Simulation summary

La5Sb2As2 (Cmce, no. 64) was studied in r2SCAN+rVV10, where its quadrupole coupling size (As) equals 9.79 MHz and its highest NQR line (As) equals 4.89 MHz. Within DFT (r2SCAN), Ca2Au4Zn3Ge (P-4m2, no. 115) is found to have a quadrupole coupling size (Ge) of 16.1 MHz and a highest NQR line (Ge) of 2.68 MHz. Within r2SCAN+rVV10, Ba2Sc2Si2O (I4/mmm) is found to have a quadrupole coupling size (Sc) of 7.03 MHz, a highest NQR line (Sc) of 1.40 MHz, a field gradient Vzz (Si) of 0.24 ×10²¹ V/m², a field gradient's asymmetry (Si) of 0.00, a field gradient Vzz (O) of -0.61 ×10²¹ V/m² and a field gradient's asymmetry (O) of 0.00. Within r2SCAN+rVV10, Rb2CaPbBi2 (Ibam, no. 72) is found to have a quadrupole coupling size (Ca) of 1.04 MHz, a highest NQR line (Ca) of 0.219 MHz, a field gradient Vzz (Pb) of -8.92 ×10²¹ V/m², a field gradient's asymmetry (Pb) of 0.34, a field gradient Vzz (Bi) of 44.5 ×10²¹ V/m² and a field gradient's asymmetry (Bi) of 0.89. Within DFT (r2SCAN), LaVON (P4/nmm, no. 129) is found to have a quadrupole coupling size (V) of 12.5 MHz, a highest NQR line (V) of 2.68 MHz, a field gradient Vzz (O) of 1.49 ×10²¹ V/m², a field gradient's asymmetry (O) of 0.00, a quadrupole coupling size (O) of 0.923 MHz and a highest NQR line (O) of 0.277 MHz. Within DFT (r2SCAN), Tm3Ni6Ga2 (Im-3m, no. 229) is found to have a quadrupole coupling size (Ga) of 22.8 MHz and a highest NQR line (Ga) of 11.4 MHz. Within DFT (r2SCAN), Pt9InSb2 (P4/mmm, no. 123) is found to have a quadrupole coupling size (Sb) of 12.6 MHz and a highest NQR line (Sb) of 3.79 MHz. Y5AlBi2 (Pnma) was studied in r2SCAN+rVV10, where its quadrupole coupling size (Bi) equals 115 MHz and its highest NQR line (Bi) equals 18.9 MHz. Within DFT (r2SCAN), LaScPd (P4/nmm, no. 129) is found to have a quadrupole coupling size (Sc) of 10.8 MHz, a highest NQR line (Sc) of 2.32 MHz, a field gradient Vzz (Pd) of 7.11 ×10²¹ V/m², a field gradient's asymmetry (Pd) of 0.00, a quadrupole coupling size (Pd) of 113 MHz and a highest NQR line (Pd) of 34.0 MHz. Y5Ge2Bi (I4/mcm) was studied in DFT (r2SCAN), where its quadrupole coupling size (Bi) equals 22.4 MHz and its highest NQR line (Bi) equals 3.74 MHz. La3NiAl5 (P-62m, no. 189) was studied in DFT (r2SCAN), where its quadrupole coupling size (Ni) equals 12.5 MHz and its highest NQR line (Ni) equals 6.27 MHz. KCu4Sb2 (R-3m, no. 166) was studied in DFT (r2SCAN), where its quadrupole coupling size (Sb) equals 81.3 MHz and its highest NQR line (Sb) equals 24.4 MHz. Within DFT (r2SCAN), LaAg2GaAl (P4/nmm, no. 129) is found to have a quadrupole coupling size (Ga) of 22.7 MHz, a highest NQR line (Ga) of 11.3 MHz, a field gradient Vzz (Al) of 0.19 ×10²¹ V/m², a field gradient's asymmetry (Al) of 0.00, a quadrupole coupling size (Al) of 0.656 MHz and a highest NQR line (Al) of 0.197 MHz. Within r2SCAN+rVV10, potassium hexaiodotechnetate (P2_1/c, no. 14) is found to have a quadrupole coupling size (Tc) of 1.84 MHz and a highest NQR line (Tc) of 0.301 MHz. MgHf2Mo (P4/mmm, no. 123) was studied in DFT (r2SCAN), where its quadrupole coupling size (Hf) equals 963 MHz, its highest NQR line (Hf) equals 206 MHz, its field gradient Vzz (Mo) equals 8.44 ×10²¹ V/m², its field gradient's asymmetry (Mo) equals 0.00, its quadrupole coupling size (Mo) equals 4.49 MHz and its highest NQR line (Mo) equals 1.35 MHz. Within r2SCAN+rVV10, MgSb2Te4 (R-3m, no. 166) is found to have a quadrupole coupling size (Sb) of 7.00 MHz and a highest NQR line (Sb) of 2.10 MHz.